Task: estimate the r²SCAN+D4, harmonic result for orthorhombic NbTe<sub>3</sub> [Cmcm, #63].
Answer: r2SCAN first phonon gap ω<sub>top</sub>/ω<sub>bottom</sub> (no gap = 1) 1.17, zero-point energy (r2SCAN) 23.4 meV/atom and r²SCAN-calculated S<sub>vib</sub> at 298 K 161.2 J/(mol K)

Task: estimate the r²SCAN, harmonic result for Nb3Sb [Pm-3n].
Answer: r2SCAN first phonon gap ω<sub>top</sub>/ω<sub>bottom</sub> (no gap = 1) 1, zero-point energy (r2SCAN) 31.7 meV/atom and r²SCAN-calculated S<sub>vib</sub> at 298 K 126.4 J/(mol K)

Q: What does harmonic phonons (r²SCAN, with PBEsol+U's Born charges) give for monoclinic Li<sub>2</sub>Ni<sub>9</sub>Si<sub>3</sub>O<sub>16</sub> [Cm, #8]?
A: The r2SCAN first phonon gap ω<sub>top</sub>/ω<sub>bottom</sub> (no gap = 1) is 1.09, the zero-point energy (r2SCAN) is 75.2 meV/atom, the r²SCAN-calculated S<sub>vib</sub> at 298 K is 462 J/(mol K) and the C<sub>V</sub>(298 K) from r2SCAN harmonic phonons is 543 J/(mol K).

Task: estimate the r²SCAN, harmonic result for monoclinic Ca<sub>3</sub>MoO<sub>6</sub> [P2<sub>1</sub>/c, #14].
Answer: r2SCAN first phonon gap ω<sub>top</sub>/ω<sub>bottom</sub> (no gap = 1) 1.06, zero-point energy (r2SCAN) 62.2 meV/atom and r²SCAN-calculated S<sub>vib</sub> at 298 K 203 J/(mol K)

Q: What does r²SCAN, harmonic give for TiNi11Be8 [P4/mmm]?
A: The r2SCAN first phonon gap ω<sub>top</sub>/ω<sub>bottom</sub> (no gap = 1) is 1.65, the zero-point energy (r2SCAN) is 60.8 meV/atom, the r²SCAN-calculated S<sub>vib</sub> at 298 K is 386 J/(mol K) and the C<sub>V</sub> per unit volume at 298 K (r²SCAN, harmonic) is 3.59 MJ/(m³·K).

Q: What does r²SCAN, harmonic give for orthorhombic Sc<sub>3</sub>Rh<sub>2</sub>Si<sub>3</sub> [Cmcm, #63]?
A: The r2SCAN first phonon gap ω<sub>top</sub>/ω<sub>bottom</sub> (no gap = 1) is 1.11, the zero-point energy (r2SCAN) is 42.6 meV/atom and the r²SCAN-calculated S<sub>vib</sub> at 298 K is 208.8 J/(mol K).

Q: What does r²SCAN+rVV10, harmonic give for Cd2ZnTe2Se [Cmc21]?
A: The r2SCAN first phonon gap ω<sub>top</sub>/ω<sub>bottom</sub> (no gap = 1) is 1, the zero-point energy (r2SCAN) is 21.8 meV/atom and the r²SCAN-calculated S<sub>vib</sub> at 298 K is 263.4 J/(mol K).

Q: What does r²SCAN, harmonic give for cubic Zr<sub>3</sub>SnO<sub>8</sub> [P-43m, #215]?
A: The r2SCAN first phonon gap ω<sub>top</sub>/ω<sub>bottom</sub> (no gap = 1) is 1.01, the zero-point energy (r2SCAN) is 69.0 meV/atom and the r²SCAN-calculated S<sub>vib</sub> at 298 K is 220 J/(mol K).

Task: estimate the r²SCAN, harmonic result for rhombohedral AgInS<sub>2</sub> [R-3m, #166] (element: Ag).
Answer: r2SCAN first phonon gap ω<sub>top</sub>/ω<sub>bottom</sub> (no gap = 1) 1, zero-point energy (r2SCAN) 27.5 meV/atom, r²SCAN-calculated S<sub>vib</sub> at 298 K 153.6 J/(mol K), average vibrational frequency of Ag (r2SCAN) 64 cm-1, r²SCAN average force constant of silver 29 N/m and one-dimensional root-mean-square displacement of silver at 0 K from r2SCAN 0.0521 Å

Q: What does r²SCAN, harmonic give for orthorhombic Ca<sub>2</sub>CuAg [Amm2, #38]?
A: The r2SCAN first phonon gap ω<sub>top</sub>/ω<sub>bottom</sub> (no gap = 1) is 1, the zero-point energy (r2SCAN) is 22.3 meV/atom and the r²SCAN-calculated S<sub>vib</sub> at 298 K is 163.2 J/(mol K).

Task: estimate the r²SCAN, harmonic result for orthorhombic La<sub>2</sub>GdO<sub>3</sub> [Immm, #71].
Answer: r2SCAN first phonon gap ω<sub>top</sub>/ω<sub>bottom</sub> (no gap = 1) 1.35, zero-point energy (r2SCAN) 39.6 meV/atom, r²SCAN-calculated S<sub>vib</sub> at 298 K 176.4 J/(mol K) and C<sub>V</sub> per unit volume at 298 K (r²SCAN, harmonic) 2.303 MJ/(m³·K)

Task: estimate the r²SCAN, harmonic result for rhombohedral Ca<sub>6</sub>Cd<sub>2</sub>As<sub>2</sub>S<sub>5</sub> [R-3m, #166].
Answer: r2SCAN first phonon gap ω<sub>top</sub>/ω<sub>bottom</sub> (no gap = 1) 1, zero-point energy (r2SCAN) 31.8 meV/atom and r²SCAN-calculated S<sub>vib</sub> at 298 K 488 J/(mol K)

Task: estimate the r²SCAN, harmonic result for rhombohedral Th<sub>3</sub>CO<sub>4</sub> [R-3m, #166].
Answer: r2SCAN first phonon gap ω<sub>top</sub>/ω<sub>bottom</sub> (no gap = 1) 1.04, zero-point energy (r2SCAN) 51.7 meV/atom and r²SCAN-calculated S<sub>vib</sub> at 298 K 196.0 J/(mol K)

Task: estimate the harmonic phonons (r²SCAN, with PBEsol's Born charges) result for tetragonal GdPaO<sub>4</sub> [I4<sub>1</sub>/amd, #141].
Answer: r2SCAN first phonon gap ω<sub>top</sub>/ω<sub>bottom</sub> (no gap = 1) 1.01, zero-point energy (r2SCAN) 59.0 meV/atom, r²SCAN-calculated S<sub>vib</sub> at 298 K 127.8 J/(mol K) and C<sub>V</sub>(298 K) from r2SCAN harmonic phonons 120.6 J/(mol K)

Q: What does r²SCAN, harmonic give for hexagonal Ta<sub>5</sub>Si<sub>3</sub>N [P6<sub>3</sub>/mcm, #193]?
A: The r2SCAN first phonon gap ω<sub>top</sub>/ω<sub>bottom</sub> (no gap = 1) is 1.3, the zero-point energy (r2SCAN) is 46.8 meV/atom and the r²SCAN-calculated S<sub>vib</sub> at 298 K is 238.5 J/(mol K).

Q: What does r²SCAN, harmonic give for BiAl(BO3)2 [No. 148]?
A: The r2SCAN first phonon gap ω<sub>top</sub>/ω<sub>bottom</sub> (no gap = 1) is 1.1, the zero-point energy (r2SCAN) is 100.0 meV/atom and the r²SCAN-calculated S<sub>vib</sub> at 298 K is 151 J/(mol K).